DFT results

Formula	Symmetry	Method	Result
Ba2NH	P-3m1	PET-OMAD-S (machine-learned potential)	unit cell volume 89.56 Å³; number of atoms in the cell 4
Rb2Mg3Mo6O16	P63/mmc	r²SCAN	unit cell volume 702.0 Å³; number of formula units Z 2